First-principles data

C15H20O3 [P-1]
functional: r²SCAN+rVV10
energy above the convex hull: 124 meV atom⁻¹
E_coh per atom: 4.74 eV/atom
mass density: 1.37 g/cc

Sc12Os3Br16 [P-1]
functional: r²SCAN+rVV10
energy above the convex hull: 32 meV atom⁻¹
E_coh per atom: 4.74 eV/atom
mass density: 4.60 g/cc
formation energy with SOC: -1.513 eV/atom

Y2MgNiO6 [P2_1/c]
functional: r²SCAN+U
energy above the convex hull: 13 meV atom⁻¹
mass density: 5.56 g/cc

CeAmZr2O7 [Imma]
functional: r²SCAN+U
remark: One compound that might be among its lowest competing phases, Ce5Am11O24 (structure by analogy, space group P1, with 40 atoms in its primitive cell), went uncalculated, so the energy above the hull may be too low
energy above the convex hull: 0.0 meV atom⁻¹